Calculated properties

| crystal | space group | case | method | remark | result | experimental value |
|---|---|---|---|---|---|---|
| tetragonal BaYTe2F | P4/mmm | - | r2SCAN+rVV10 | - | square root of the per-axis mean-square displacement (MSD) of Ba at 0 K 0.048 Å; square root of the per-axis mean-square displacement (MSD) of Y at 0 K 0.039 Å; square root of the per-axis mean-square displacement (MSD) of Te at 0 K 0.044 Å; square root of the per-axis mean-square displacement (MSD) of F at 0 K 0.074 Å | - |
| glassy silicon boron oxynitride (Si0.92B0.08O0.149N1.207) | - | - | r2SCAN+rVV10 | a learned potential made the glass | mass density ρm 2.970 g cm⁻³; Young modulus 236.902 GPa; ⟨CN_cation⟩ 3.976; average bond length 1.717 Å; formation energy per atom (E_form) -1.227 eV per atom | - |
| Heusler Cu2TiIn(100) surface | - | outermost layer half a plane of Cu, subsurface TiIn | r2SCAN | - | E_surf 1.8 J m-2 | - |
| rhombohedral IrCu5 | R32 | - | PET-OMAD-S (machine-learned potential) | - | lowest optical phonon frequency at Γ (imaginary shown as negative) 96.93 cm⁻¹ | - |
| Ca2PtPuO6 | C2/m | - | r2SCAN+U | - | Pu spin moment magnitude (with SOC) 2.00 Bohr magnetons; total spin moment M_spin with spin–orbit coupling (SOC) 1.95 μB per formula unit | - |
| tetragonal MgHgSe2 | I-42d | - | r2SCAN+rVV10 | - | dNN(Mg–Se) 2.56 Å; dNN(Hg–Se) 2.67 Å | - |
| tetragonal KLiSn4Cl10 | I422 | under an applied pressure of 1.5 GPa | r2SCAN | - | directionally averaged hole effective mass (harmonic mean) 1.109 m₀ | - |
| orthorhombic CoGe2 (cobalt digermanide) | Pnnm | - | r2SCAN | - | mass per unit volume 7.548 g cm⁻³; average nearest-neighbour interatomic distance 2.362 Å; a 5.664 Å; lattice parameter b 5.766 Å; lattice constant c 2.751 Å; mean bond length between the Co site and its 6 nearest neighbours 2.374 Å | CoGe2 (face-centered orthorhombic): density = 7.5 g/cm³ |